Q: What does r²SCAN with HSE06 band edges give for the point defect V_Mg in As2Mg in I4_122, no. 98 (under the most favorable growth conditions for the defect) (remark: further charges may be stable)?
A: The E_form (E_F at midgap) is 2.02 eV.